Simulation summary

formula & space group & system & method & remark & result \\
\hline
MgZnSe$_{2}$ & R3m & at T = 300 K & r2SCAN+rVV10 & - & lattice thermal conductivity along the a axis 14 W m-1 K-1; phonon thermal conductivity along b 14 W m-1 K-1; c-axis phonon thermal conductivity k$_{ph}$ 12 W m-1 K-1 \\
La2MnO6 & C2/c & at 300 K & r2SCAN+U & - & lattice thermal conductivity κ$_{L}$ 3.0 W m-1 K-1; isotopically pure lattice thermal conductivity 3.0 W m-1 K-1; lattice thermal conductivity κ$_{L}$ for 100 nm grains 2.4 W m-1 K-1; lattice thermal diffusivity 1.3 mm²/s; heat capacity at constant volume (C$_{v}$) 2.30 MJ/(m³ K); heat-capacity-weighted anharmonic linewidth (% of frequency) 3.0 \\
Al2S3 & R-3c & at 300 K & r2SCAN & - & lattice thermal conductivity along the a axis 9.4 W m-1 K-1; phonon thermal conductivity along b 9.4 W m-1 K-1; c-axis phonon thermal conductivity k$_{ph}$ 13 W m-1 K-1 \\
AlSiCN & P3m1 & at T = 300 K & r2SCAN & - & lattice thermal conductivity κ$_{L}$ 300 W m-1 K-1; isotopically pure lattice thermal conductivity 310 W m-1 K-1; lattice thermal conductivity κ$_{L}$ for 100 nm grains 81 W m-1 K-1; lattice thermal diffusivity 130 mm²/s; heat capacity at constant volume (C$_{v}$) 2.27 MJ/(m³ K); heat-capacity-weighted anharmonic linewidth (% of frequency) 0.18 \\
Ba$_{3}$Ge$_{6}$O$_{9}$N$_{4}$ & P3 & at T = 600 K & r2SCAN & - & lattice thermal conductivity along the a axis 1.2 W m-1 K-1; phonon thermal conductivity along b 1.2 W m-1 K-1; c-axis phonon thermal conductivity k$_{ph}$ 0.84 W m-1 K-1 \\
SrLaMnTaO$_{6}$ & Pc & at T = 300 K & r2SCAN+U & - & lattice thermal conductivity along the a axis 3.0 W m-1 K-1; phonon thermal conductivity along b 2.6 W m-1 K-1; c-axis phonon thermal conductivity k$_{ph}$ 3.1 W m-1 K-1 \\
SrCa$_{2}$S$_{3}$ & P$\bar{3}$m1 & at T = 600 K & r2SCAN & - & lattice thermal conductivity along the a axis 4.6 W m-1 K-1; phonon thermal conductivity along b 4.6 W m-1 K-1; c-axis phonon thermal conductivity k$_{ph}$ 3.4 W m-1 K-1 \\
PtScTaO$_{6}$ & P4$_{2}$nm & at T = 300 K & r2SCAN & - & lattice thermal conductivity κ$_{L}$ 15 W m-1 K-1; isotopically pure lattice thermal conductivity 15 W m-1 K-1; lattice thermal conductivity κ$_{L}$ for 100 nm grains 7.7 W m-1 K-1; lattice thermal diffusivity 5.8 mm²/s; heat capacity at constant volume (C$_{v}$) 2.65 MJ/(m³ K); heat-capacity-weighted anharmonic linewidth (% of frequency) 1.2 \\
Sr$_{2}$BiScO$_{6}$ & P2$_{1}$/c & at T = 600 K & r2SCAN & - & lattice thermal conductivity κ$_{L}$ 2.0 W m-1 K-1; isotopically pure lattice thermal conductivity 2.0 W m-1 K-1; lattice thermal conductivity κ$_{L}$ for 100 nm grains 1.7 W m-1 K-1; lattice thermal diffusivity 0.72 mm²/s; heat capacity at constant volume (C$_{v}$) 2.84 MJ/(m³ K); heat-capacity-weighted anharmonic linewidth (% of frequency) 6.5 \\
MgFe2PdO6 & R3 & at 300 K & r2SCAN+U & - & lattice thermal conductivity along the a axis 13 W m-1 K-1; phonon thermal conductivity along b 13 W m-1 K-1; c-axis phonon thermal conductivity k$_{ph}$ 15 W m-1 K-1 \\
Ca$_{2}$TiO$_{4}$ & Fddd & at T = 300 K & r2SCAN & - & lattice thermal conductivity along the a axis 3.9 W m-1 K-1; phonon thermal conductivity along b 5.6 W m-1 K-1; c-axis phonon thermal conductivity k$_{ph}$ 6.1 W m-1 K-1 \\
lithium trisilicate (Li$_{2}$Si$_{3}$O$_{7}$) & Pbcm & at T = 600 K & r2SCAN & - & lattice thermal conductivity along the a axis 2.3 W m-1 K-1; phonon thermal conductivity along b 3.0 W m-1 K-1; c-axis phonon thermal conductivity k$_{ph}$ 2.8 W m-1 K-1 \\
AgMgRhF$_{6}$ & P$\bar{3}$1c & at T = 300 K & r2SCAN & - & lattice thermal conductivity κ$_{L}$ 2.1 W m-1 K-1; isotopically pure lattice thermal conductivity 2.1 W m-1 K-1; lattice thermal conductivity κ$_{L}$ for 100 nm grains 1.8 W m-1 K-1; lattice thermal diffusivity 0.85 mm²/s; heat capacity at constant volume (C$_{v}$) 2.50 MJ/(m³ K); heat-capacity-weighted anharmonic linewidth (% of frequency) 2.5 \\
double perovskite La$_{2}$FeCrO$_{6}$ & P2$_{1}$/c & at T = 300 K & r2SCAN+U & - & lattice thermal conductivity κ$_{L}$ 4.7 W m-1 K-1; isotopically pure lattice thermal conductivity 4.7 W m-1 K-1; lattice thermal conductivity κ$_{L}$ for 100 nm grains 3.0 W m-1 K-1; lattice thermal diffusivity 1.7 mm²/s; heat capacity at constant volume (C$_{v}$) 2.77 MJ/(m³ K); heat-capacity-weighted anharmonic linewidth (% of frequency) 2.5 \\
TaS$_{4}$ & C2/c & at T = 300 K & r2SCAN+rVV10 & - & lattice thermal conductivity along the a axis 14 W m-1 K-1; phonon thermal conductivity along b 1.1 W m-1 K-1; c-axis phonon thermal conductivity k$_{ph}$ 1.4 W m-1 K-1 \\
strontium aluminosilicate (SrAl$_{2}$Si$_{2}$O$_{8}$) & P$\bar{3}$c1 & at T = 600 K & r2SCAN & - & lattice thermal conductivity along the a axis 4.0 W m-1 K-1; phonon thermal conductivity along b 4.0 W m-1 K-1; c-axis phonon thermal conductivity k$_{ph}$ 2.4 W m-1 K-1 \\
VS3 & P21/m & at 600 K & r2SCAN+rVV10 & - & lattice thermal conductivity κ$_{L}$ 3.7 W m-1 K-1; isotopically pure lattice thermal conductivity 3.7 W m-1 K-1; lattice thermal conductivity κ$_{L}$ for 100 nm grains 2.9 W m-1 K-1; lattice thermal diffusivity 1.6 mm²/s; heat capacity at constant volume (C$_{v}$) 2.23 MJ/(m³ K); heat-capacity-weighted anharmonic linewidth (% of frequency) 4.9 \\
ZrSnO$_{4}$ & C2/c & at T = 300 K & r2SCAN & - & lattice thermal conductivity along the a axis 8.1 W m-1 K-1; phonon thermal conductivity along b 4.6 W m-1 K-1; c-axis phonon thermal conductivity k$_{ph}$ 7.0 W m-1 K-1 \\
Hf$_{3}$Si$_{2}$ & P4/mbm & at T = 600 K & r2SCAN & metallic, and in good metals electrons carry most of the heat; by r2SCAN, their part is 21 W/(m K) at 300 K; the lattice part leaves out scattering by electrons, so may be too high & lattice thermal conductivity κ$_{L}$ 15 W m-1 K-1; isotopically pure lattice thermal conductivity 16 W m-1 K-1; lattice thermal conductivity κ$_{L}$ for 100 nm grains 8.9 W m-1 K-1; lattice thermal diffusivity 6.9 mm²/s; heat capacity at constant volume (C$_{v}$) 2.25 MJ/(m³ K); heat-capacity-weighted anharmonic linewidth (% of frequency) 0.51 \\
Ba$_{3}$(BO$_{3}$)P & P6$_{3}$/mmc & at T = 300 K & r2SCAN & - & lattice thermal conductivity along the a axis 1.9 W m-1 K-1; phonon thermal conductivity along b 1.9 W m-1 K-1; c-axis phonon thermal conductivity k$_{ph}$ 1.5 W m-1 K-1 \\
Al$_{4}$VO$_{7}$ & Cmcm & at T = 600 K & r2SCAN+U & - & lattice thermal conductivity along the a axis 7.0 W m-1 K-1; phonon thermal conductivity along b 7.2 W m-1 K-1; c-axis phonon thermal conductivity k$_{ph}$ 9.9 W m-1 K-1 \\
half-Heusler TiPtSn & F-43m & at 600 K & r2SCAN & - & lattice thermal conductivity κ$_{L}$ 8.7 W m-1 K-1; isotopically pure lattice thermal conductivity 8.8 W m-1 K-1; lattice thermal conductivity κ$_{L}$ for 100 nm grains 4.8 W m-1 K-1; lattice thermal diffusivity 4.2 mm²/s; heat capacity at constant volume (C$_{v}$) 2.06 MJ/(m³ K); heat-capacity-weighted anharmonic linewidth (% of frequency) 1.2 \\
lithium zinc antimonide (LiZnSb) & F$\bar{4}$3m & at T = 300 K & r2SCAN & - & lattice thermal conductivity κ$_{L}$ 5.7 W m-1 K-1; isotopically pure lattice thermal conductivity 5.8 W m-1 K-1; lattice thermal conductivity κ$_{L}$ for 100 nm grains 4.1 W m-1 K-1; lattice thermal diffusivity 3.2 mm²/s; heat capacity at constant volume (C$_{v}$) 1.81 MJ/(m³ K); heat-capacity-weighted anharmonic linewidth (% of frequency) 1.8 \\
V2O3(SeO4)2 & C2/c & at 600 K & r2SCAN & - & lattice thermal conductivity κ$_{L}$ 1.6 W m-1 K-1; isotopically pure lattice thermal conductivity 1.6 W m-1 K-1; lattice thermal conductivity κ$_{L}$ for 100 nm grains 1.5 W m-1 K-1; lattice thermal diffusivity 0.58 mm²/s; heat capacity at constant volume (C$_{v}$) 2.84 MJ/(m³ K); heat-capacity-weighted anharmonic linewidth (% of frequency) 5.1 \\
Al3BC3 & P63cm & at 600 K & r2SCAN & - & lattice thermal conductivity κ$_{L}$ 20 W m-1 K-1; isotopically pure lattice thermal conductivity 20 W m-1 K-1; lattice thermal conductivity κ$_{L}$ for 100 nm grains 10 W m-1 K-1; lattice thermal diffusivity 6.3 mm²/s; heat capacity at constant volume (C$_{v}$) 3.10 MJ/(m³ K); heat-capacity-weighted anharmonic linewidth (% of frequency) 2.0 \\
MgScMoO$_{4}$ & Imma & at T = 600 K & r2SCAN+U & - & lattice thermal conductivity κ$_{L}$ 14 W m-1 K-1; isotopically pure lattice thermal conductivity 14 W m-1 K-1; lattice thermal conductivity κ$_{L}$ for 100 nm grains 7.6 W m-1 K-1; lattice thermal diffusivity 4.2 mm²/s; heat capacity at constant volume (C$_{v}$) 3.21 MJ/(m³ K); heat-capacity-weighted anharmonic linewidth (% of frequency) 1.7 \\
silicon(IV) selenide (SiSe$_{2}$) & I$\bar{4}$2d & at T = 300 K & r2SCAN+rVV10 & - & lattice thermal conductivity κ$_{L}$ 6.8 W m-1 K-1; isotopically pure lattice thermal conductivity 7.1 W m-1 K-1; lattice thermal conductivity κ$_{L}$ for 100 nm grains 4.5 W m-1 K-1; lattice thermal diffusivity 4.7 mm²/s; heat capacity at constant volume (C$_{v}$) 1.44 MJ/(m³ K); heat-capacity-weighted anharmonic linewidth (% of frequency) 0.66 \\
NiMnTeO$_{6}$ & P4$_{2}$nm & at T = 600 K & r2SCAN+U & - & lattice thermal conductivity along the a axis 11 W m-1 K-1; phonon thermal conductivity along b 11 W m-1 K-1; c-axis phonon thermal conductivity k$_{ph}$ 13 W m-1 K-1 \\
KTe$_{3}$O$_{6}$F & R$\bar{3}$ & at T = 300 K & r2SCAN & - & lattice thermal conductivity κ$_{L}$ 1.1 W m-1 K-1; isotopically pure lattice thermal conductivity 1.1 W m-1 K-1; lattice thermal conductivity κ$_{L}$ for 100 nm grains 1.0 W m-1 K-1; lattice thermal diffusivity 0.53 mm²/s; heat capacity at constant volume (C$_{v}$) 2.04 MJ/(m³ K); heat-capacity-weighted anharmonic linewidth (% of frequency) 5.5 \\
Ca3AsN & Pnma & at 300 K & r2SCAN & - & lattice thermal conductivity κ$_{L}$ 2.4 W m-1 K-1; isotopically pure lattice thermal conductivity 2.4 W m-1 K-1; lattice thermal conductivity κ$_{L}$ for 100 nm grains 2.1 W m-1 K-1; lattice thermal diffusivity 1.3 mm²/s; heat capacity at constant volume (C$_{v}$) 1.75 MJ/(m³ K); heat-capacity-weighted anharmonic linewidth (% of frequency) 2.8 \\
Sr$_{3}$Ta$_{2}$O$_{8}$ & C2/c & at T = 300 K & r2SCAN & - & lattice thermal conductivity κ$_{L}$ 4.0 W m-1 K-1; isotopically pure lattice thermal conductivity 4.0 W m-1 K-1; lattice thermal conductivity κ$_{L}$ for 100 nm grains 2.6 W m-1 K-1; lattice thermal diffusivity 1.9 mm²/s; heat capacity at constant volume (C$_{v}$) 2.14 MJ/(m³ K); heat-capacity-weighted anharmonic linewidth (% of frequency) 2.5 \\
orthorhombic perovskite barium hafnium sulfide & - & at T = 300 K & r2SCAN & - & lattice thermal conductivity along the a axis 1.9 W m-1 K-1; phonon thermal conductivity along b 1.9 W m-1 K-1; c-axis phonon thermal conductivity k$_{ph}$ 1.7 W m-1 K-1 \\